Calculated properties

CaHfZr2N4 (Imma) by DFT (r2SCAN) -> interband ε_2 at 0.5 eV 18, interband ε_2 at 0.75 eV 6.3, interband ε_2 at 1 eV 4.7, interband ε_2 at 1.25 eV 2.6, interband ε_2 at 1.5 eV 2.4, interband ε_2 at 2 eV 1.4
SrAg5Zn7 (Imm2) by DFT (r2SCAN) -> interband ε_2 at 3 eV 5.2, interband ε_2 at 5 eV 4.3
CsCl-type InTe by r2SCAN+rVV10 -> interband ε_2 at 0.5 eV 1.8, interband ε_2 at 0.75 eV 1.6, interband ε_2 at 1 eV 7.9, interband ε_2 at 1.25 eV 14, interband ε_2 at 1.5 eV 19, interband ε_2 at 2 eV 11
SrLaTeSe (R3m) by r2SCAN+rVV10 -> interband ε_2 at 0.5 eV 7.2, interband ε_2 at 0.75 eV 10, interband ε_2 at 1 eV 3.3, interband ε_2 at 1.25 eV 1.7, interband ε_2 at 1.5 eV 1.6, interband ε_2 at 2 eV 1.4
YNi2Ge (R-3m) by DFT (r2SCAN) -> interband ε_2 at 3 eV 7.4, interband ε_2 at 5 eV 7.9
B2 TmIr by DFT (r2SCAN) -> interband ε_2 at 3 eV 5.7, interband ε_2 at 5 eV 14
LaRhCN (P4/nmm) by DFT (r2SCAN) -> interband ε_2 at 3 eV 13, interband ε_2 at 5 eV 7.9
Sc8GeP3Te4 (R-3m) by DFT (r2SCAN) -> interband ε_2 at 3 eV 9.8, interband ε_2 at 5 eV 8.6
BaTaRuAs2 (I-4m2) by DFT (r2SCAN) -> interband ε_2 at 0.5 eV 22, interband ε_2 at 0.75 eV 15, interband ε_2 at 1 eV 13, interband ε_2 at 1.25 eV 17, interband ε_2 at 1.5 eV 16, interband ε_2 at 2 eV 9.6
LaIr3B2 (P6/mmm) by DFT (r2SCAN) -> interband ε_2 at 3 eV 15, interband ε_2 at 5 eV 9.1
BaPdZn6 (P4/mmm) by DFT (r2SCAN) -> interband ε_2 at 3 eV 6.8, interband ε_2 at 5 eV 3.3
ZrAu3 (Pmmn) by DFT (r2SCAN) -> interband ε_2 at 0.5 eV 42, interband ε_2 at 0.75 eV 27, interband ε_2 at 1 eV 28, interband ε_2 at 1.25 eV 25, interband ε_2 at 1.5 eV 21, interband ε_2 at 2 eV 17
ZrPdZnIn (F-43m) by DFT (r2SCAN) -> interband ε_2 at 0.5 eV 0.67, interband ε_2 at 0.75 eV 3.0, interband ε_2 at 1 eV 15, interband ε_2 at 1.25 eV 20, interband ε_2 at 1.5 eV 26, interband ε_2 at 2 eV 15
HfZrAu6 (C2/m) by DFT (r2SCAN) -> interband ε_2 at 0.5 eV 54, interband ε_2 at 0.75 eV 51, interband ε_2 at 1 eV 30, interband ε_2 at 1.25 eV 19, interband ε_2 at 1.5 eV 15, interband ε_2 at 2 eV 13
NbPd12Ga3 (P4/mmm) by DFT (r2SCAN) -> interband ε_2 at 0.5 eV 47, interband ε_2 at 0.75 eV 39, interband ε_2 at 1 eV 35, interband ε_2 at 1.25 eV 37, interband ε_2 at 1.5 eV 39, interband ε_2 at 2 eV 36
Rh3PdGa4 (Pmmm) by DFT (r2SCAN) -> interband ε_2 at 3 eV 11, interband ε_2 at 5 eV 5.2
La2Au3Zn5 (Ibam) by DFT (r2SCAN) -> interband ε_2 at 0.5 eV 146, interband ε_2 at 0.75 eV 76, interband ε_2 at 1 eV 39, interband ε_2 at 1.25 eV 28, interband ε_2 at 1.5 eV 20, interband ε_2 at 2 eV 12
Sr2MgTaO6 (Fm-3m) by DFT (r2SCAN) -> interband ε_2 at 3 eV 0.06, interband ε_2 at 5 eV 0.08
TiMoIr6 (P4/mmm) by DFT (r2SCAN) -> interband ε_2 at 3 eV 37, interband ε_2 at 5 eV 11
ordered SrIn2.5Ga1.5 (P-4m2) by DFT (r2SCAN) -> interband ε_2 at 0.5 eV 62, interband ε_2 at 0.75 eV 31, interband ε_2 at 1 eV 26, interband ε_2 at 1.25 eV 26, interband ε_2 at 1.5 eV 32, interband ε_2 at 2 eV 26
Ti3CuO (Cmcm) by DFT (r2SCAN) -> interband ε_2 at 0.5 eV 46, interband ε_2 at 0.75 eV 30, interband ε_2 at 1 eV 31, interband ε_2 at 1.25 eV 35, interband ε_2 at 1.5 eV 32, interband ε_2 at 2 eV 21
Sr2RhPtZn6 (Fm-3m) by DFT (r2SCAN) -> interband ε_2 at 3 eV 12, interband ε_2 at 5 eV 6.4
Ba2RhAg (P21/m) by DFT (r2SCAN) -> interband ε_2 at 0.5 eV 32, interband ε_2 at 0.75 eV 28, interband ε_2 at 1 eV 23, interband ε_2 at 1.25 eV 20, interband ε_2 at 1.5 eV 19, interband ε_2 at 2 eV 17
Rh2TiGe (I4/mmm) by DFT (r2SCAN) -> interband ε_2 at 3 eV 28, interband ε_2 at 5 eV 10